DFT results

Within PET-OMAD-S (machine-learned potential), GaNbC2 [P3m1] is found to have a unit cell volume (Z = 3) of 160.3 Å³ and a volume per atom of 13.36 Å³. Ge5Si [P21] was studied in HSE06, where its unit-cell volume equals 242.8 Å³ and its number of formula units Z equals 2. Sc2InN3 [P-3m1] was studied in PBE, where its unit cell volume (Z = 1) equals 71.85 Å³ and its volume per atom equals 11.97 Å³. Within PBEsol, GeCdZn2O4 [Pm] is found to have a cell volume of 102.8 Å³ and a number of formula units Z of 1. Within PBE+D3, CeS [Fm-3m] is found to have a unit cell volume of 179.7 Å³ and a number of formula units Z of 4. Within r2SCAN, Ag2BeGeO4 [Pc] is found to have a volume of the unit cell of 189.9 Å³ and a number of atoms in the cell of 16. ScMgAl [Imma] was studied in AM05, where its unit cell volume equals 242.7 Å³ and its number of formula units Z equals 4. Within B3LYP, Ba15PbThSn15O48 [P1] is found to have a cell volume V of 1183 Å³ and a number of atoms in the cell of 80.